DFT results

We ran SevenNet-0 (machine-learned potential) on caesium hexafluorohafnate (Cs₂HfF₆) (space group Fm3̄m) and found that its unit cell volume is 829.4 Å³ and its number of atoms in the cell is 36.